According to DFT (r2SCAN), NbNiAs2 (space group Pnma) has a R(450 nm) of 44 %, a R(550 nm) of 47 %, a R(633 nm) of 49 % and a R(650 nm) of 49 %.